First-principles data

Pt1 Rb2 S2 (space group Immm) was studied in r2SCAN+rVV10, where its cohesive energy with SOC equals 3.76 eV atom⁻¹.